First-principles data

SrCo2Cl6 (C2/c) by r2SCAN+U+rVV10 => T_MF 34 K, Curie–Weiss temperature -34 K, magnon bandwidth 5.8 meV, maximum magnon velocity 2.9 km s⁻¹
Ir1 Nb2 O8 Ru1 (Imm2), biaxial ε_∥ = +0.5%, (001) plane by GGA-PBEsol => DOS within ~0.4 eV of E_F 0.313 states/eV per atom, spin polarization near E_F -19.35 %, max. atomic spin moment m_s 0.536 μ_B, ΔE vs. the undeformed cell 0.587 meV atom⁻¹, average of the two in-plane principal stresses (tension taken as positive) 2.002 GPa
low quartz (SiO2), sheared by +1.2% between the [11-20] and [0001] axes by non-SCC DFTB (tight binding) => ΔE vs. the undeformed cell 0.261 meV atom⁻¹, shear component of the stress tensor 0.562 GPa
Ba3 C4 Ni1 (C2/m) by r²SCAN => electric field gradient V_zz at Ni -7.10 ×10²¹ V/m², Ni quadrupolar asymmetry parameter η_Q 0.04, abs(C_Q) for Ni 27.8 MHz, highest NQR transition frequency for Ni 13.9 MHz
Ca1 P2 S6 (C2/c), calculated at 300 K by r²SCAN => 50% thermal conductivity accumulation frequency at 100 nm grain size 61 1/cm, 90% thermal conductivity accumulation frequency at 100 nm grain size 442 1/cm
Li8Al8TiO18 (C2/m) by r²SCAN => heat of formation -2.97 eV/atom
B2 Ba1 Mg1 O5 (C2) by r²SCAN => distance to the convex hull 25 meV atom⁻¹, E_coh 6.28 eV/atom, D_calc 3.70 g/cm³
O10 Si3 Sr1 Y2 (P-1), calculated at 300 K by r²SCAN => cubic anharmonic force as a percentage of the harmonic force at classical thermal displacements 13, percentage share of four-phonon interactions in the scattering of heat-conducting phonons 9, coherences' conductivity κ_C as a percentage of total lattice thermal conductivity 14